Simulation summary

formula; space group; functional; remark; result
Al3As3B2P2; Imm2; DFT-PBEsol; -; "unit cell volume (Z = 2) 360.0 Å³; volume per atom 18.00 Å³"
BiSe4V; Cmmm; DFT-PBEsol; -; "unit-cell volume 309.3 Å³; number of formula units Z 2"
ScTe3U; Cmcm; DFT-PBE; -; cell volume (Z = 4) 597.4 Å³
AgF6GaSn; P312; DFT (LDA); -; "unit cell volume 130.0 Å³; number of atoms in the cell 9"
diamond cubic Si; Fd-3m; DFT (LDA); -; unit-cell volume (8 atoms) 158.0 Å³
GaZn2Zr; I4/mmm; DFT-HSE06; -; unit cell volume (Z = 2) 137.9 Å³
Br6PdS2; P-1; rev-vdW-DF2; -; "unit cell volume 254.7 Å³; number of atoms in the cell 9"
Be2NiRh; Fm-3m; DFT-r2SCAN; -; volume of the conventional unit cell (16 atoms) 154.6 Å³
Mg3MnO4; R-3m; DFT-HSE06; -; unit-cell volume (hexagonal axes, 24 atoms) 232.1 Å³
Al11NiTa4; C222; EAM (force field); doubtful: it relaxed to a cell whose proportions differ from the given one's by over 8%; unit cell volume (Z = 2) 560.7 Å³
Sn2Te3; R-3m; rVV10; -; "cell volume V (hexagonal axes, Z = 3) 499.3 Å³; volume per atom 33.29 Å³"
La3N4ORu; I4/mcm; r²SCAN+rVV10; -; "unit cell volume 538.9 Å³; number of atoms in the cell 36"
La3SbSi3; Immm; DFT-r2SCAN; -; cell volume (Z = 4) 792.4 Å³
AsB2N; P-6m2; DFT (LDA); -; unit-cell volume (4 atoms) 51.04 Å³
CsSbSe2; P21/c; BLYP; -; volume of the conventional unit cell (Z = 4) 709.0 Å³
SrMnSn; P4/nmm; DFT-r2SCAN; -; unit cell volume (6 atoms) 168.4 Å³
S2Zr3; Fmmm; DFT-HSE06; -; "unit-cell volume 383.3 Å³; number of atoms in the cell 20; volume per atom 19.16 Å³"
RbNa2Sc3Se6; Cm; DFT (LDA); -; "cell volume 564.8 Å³; number of formula units Z 2"
Ge2NpRh2; I4/mmm; MACE-MPA-0 (machine-learned potential); -; unit-cell volume (Z = 2) 178.5 Å³
AgAlCl6Cs2; Fm-3m; DFT-PBEsol; -; volume of the unit cell (Z = 4) 1030 Å³
BC3Ru2; Fmm2; DFT-HSE06; -; "volume of the conventional unit cell (Z = 8) 416.2 Å³; volume per atom 8.671 Å³"
BeOs2Si; Fm-3m; DFT-r2SCAN; -; "cell volume 188.2 Å³; number of formula units Z 4"
gray Se; -; r²SCAN+D3(BJ); -; "conventional cell volume 81.01 Å³; number of atoms in the cell 3; volume per atom 27.00 Å³"
CuKSe; P-6m2; DFT-HSE06; -; unit cell volume (3 atoms) 74.13 Å³
1T-SSeTi; P3m1; rVV10; -; volume of the unit cell (3 atoms) 63.18 Å³
Ca2MgRh2; Immm; PET-OMAD-S (machine-learned potential); -; "cell volume V (Z = 2) 208.0 Å³; volume per atom 20.80 Å³"
CdPb4S3Se2; I4mm; DFT-HSE06; -; "cell volume V 533.3 Å³; number of formula units Z 2"
Au3InSe4; Ibam; r²SCAN+rVV10; -; volume of the unit cell (Z = 4) 846.4 Å³
B2HfO5; Fdd2; DFT-r2SCAN; -; "unit cell volume 542.1 Å³; number of atoms in the cell 64; volume per atom 8.470 Å³"
LiTi63; Fmm2; DFT-r2SCAN; -; "unit cell volume 4424 Å³; number of atoms in the cell 256"
CdSnTe2; I-42d; r²SCAN+rVV10; -; "conventional cell volume 543.7 Å³; number of formula units Z 4; volume per atom 33.98 Å³"
GaIn3N4; P-4m2; DFT-PBEsol; -; "cell volume 115.1 Å³; number of formula units Z 1"